Calculated properties

[r²SCAN] trigonal AgCl6IrMg (space group P-31c): unit cell volume (18 atoms) = 401.4 Å³, volume per atom = 22.30 Å³
[r²SCAN] VWC (space group Pmn21): unit cell volume (6 atoms) = 69.56 Å³
[PET-OMat-S (machine-learned potential)] rhombohedral Ba6IrPt (space group R-3): unit cell volume (hexagonal axes, Z = 3) = 1180 Å³, volume per atom = 49.17 Å³
[SevenNet-l3i5 (machine-learned potential)] monoclinic MgNa2Te4Zr (space group P2/m): unit cell volume (Z = 1) = 235.8 Å³
[r2SCAN+rVV10] triclinic C19H16N2OS (space group P1): unit cell volume (Z = 1) = 373.6 Å³
[GGA-PBE] tetragonal CuSb2Si (space group P4/mmm): unit cell volume = 83.41 Å³, number of atoms in the cell = 4
[r²SCAN] tetragonal CuGeSr (space group I4_1md): unit cell volume = 274.8 Å³, number of formula units Z = 4, volume per atom = 22.90 Å³
[PET-OMat-S (machine-learned potential)] hexagonal CuLa2NiSb2 (space group P-6m2): unit cell volume = 146.1 Å³, number of atoms in the cell = 6
[HSE06+D3] monoclinic SeTeW (space group C2/m): unit cell volume (12 atoms) = 260.6 Å³
[GGA-PBEsol] monoclinic Ge3Se2SnTe2 (space group C2/m): unit cell volume = 395.7 Å³, number of formula units Z = 2
[r²SCAN] monoclinic NiPd2Te2 (space group P2_1/m): unit cell volume = 188.2 Å³, number of formula units Z = 2
[GGA-PBEsol] orthorhombic CoW7 (space group Cmmm): unit cell volume (16 atoms) = 242.8 Å³
[SevenNet-l3i5 (machine-learned potential)] TiAl3-type Ni3Ta: unit cell volume = 98.81 Å³, number of atoms in the cell = 8
[PBE+D3(BJ)] orthorhombic SiS2 (space group Ibam): unit cell volume = 284.0 Å³, number of atoms in the cell = 12
[PET-OMAD-S (machine-learned potential)] hexagonal MgS2 (space group P6_3/mmc): unit cell volume = 121.0 Å³, number of formula units Z = 2
[PET-OMat-S (machine-learned potential)] Sc4MnRu (space group Pmmn): unit cell volume = 234.3 Å³, number of formula units Z = 2, volume per atom = 19.52 Å³
[r²SCAN] orthorhombic HfPd4Pt3 (space group Immm): unit cell volume (Z = 2) = 248.7 Å³
[GGA-PBEsol] MgHgCd3S5 (space group R3m): unit cell volume (hexagonal axes) = 735.4 Å³, number of formula units Z = 3
[r²SCAN] trigonal C2Ta2TiV (space group P3m1): unit cell volume (6 atoms) = 77.22 Å³
[r²SCAN] TaCuSi (space group Imma): unit cell volume = 160.2 Å³, number of atoms in the cell = 12
[PET-OMAD-S (machine-learned potential)] AgTaO3 (space group P4/mbm): unit cell volume (Z = 2) = 120.3 Å³
[r²SCAN] cubic Co4RuW (space group F-43m) (remark: doubtful): unit cell volume (24 atoms) = 287.1 Å³
[r2SCAN+U] tetragonal Cu3O4 (space group I4_1/amd): unit cell volume = 275.2 Å³, number of formula units Z = 4
[r²SCAN] FeCu (space group Cmme): unit cell volume (8 atoms) = 93.84 Å³
[r2SCAN+rVV10] orthorhombic BiI2S2Sb (space group Pmn2_1): unit cell volume = 365.6 Å³, number of formula units Z = 2
[r²SCAN] tetragonal GeO4U (space group I4_1/amd): unit cell volume = 327.6 Å³, number of formula units Z = 4
[r²SCAN] HfNbO4 (space group R-3m): unit cell volume (hexagonal axes, Z = 3) = 189.7 Å³, volume per atom = 10.54 Å³
[r²SCAN] rhombohedral As6Ga5In2Sb (space group R3m): unit cell volume (hexagonal axes, Z = 3) = 1061 Å³
[DFT-LDA] trigonal HfS6Zr2 (space group P-3m1): unit cell volume (Z = 1) = 162.0 Å³
[GGA-PBE] tetragonal Na4O4Si (space group P-42_1c): unit cell volume = 238.5 Å³, number of atoms in the cell = 18
[MACE-MPA-0 (machine-learned potential)] orthorhombic FeGe2RuSr (space group F222): unit cell volume (Z = 4) = 386.9 Å³
[r²SCAN] Ba2Au4ZnGaIn2 (space group C222): unit cell volume (20 atoms) = 494.4 Å³